First-principles data

When Ruddlesden-Popper K₃Mn₂F₇ is calculated with r2SCAN+U, the Pugh's ratio B/G is 2.21, the longitudinal wave velocity is 5.27 km s⁻¹, the S-wave velocity VS is 2.80 km s⁻¹, the vm is 3.13 km s⁻¹, the Debye temperature θD is 372 K and the lower limit of lattice thermal conductivity is 0.96 W m⁻¹ K⁻¹.

We ran r2SCAN on tetragonal Rh₃SnB [P4/mbm] (remark: metallic, and in good metals electrons carry most of the heat) and found that its Pugh's ratio B/G is 2.95, its longitudinal wave velocity is 5.49 km s⁻¹, its S-wave velocity VS is 2.65 km s⁻¹, its vm is 2.98 km s⁻¹, its Debye temperature θD is 369 K and its lower limit of lattice thermal conductivity is 1.0 W m⁻¹ K⁻¹.

When BaCa3Pt [Pm-3m] is calculated with r2SCAN (remark: metallic, and in good metals electrons carry most of the heat), the Pugh's ratio B/G is 2.00, the longitudinal wave velocity is 3.46 km s⁻¹, the S-wave velocity VS is 1.89 km s⁻¹, the vm is 2.11 km s⁻¹, the Debye temperature θD is 187 K and the lower limit of lattice thermal conductivity is 0.36 W m⁻¹ K⁻¹.

When orthorhombic ZrSnS₃ [Pnma] is calculated with r2SCAN+rVV10, the Pugh's ratio B/G is 1.59, the longitudinal wave velocity is 3.76 km s⁻¹, the S-wave velocity VS is 2.20 km s⁻¹, the vm is 2.44 km s⁻¹, the Debye temperature θD is 252 K and the lower limit of lattice thermal conductivity is 0.55 W m⁻¹ K⁻¹.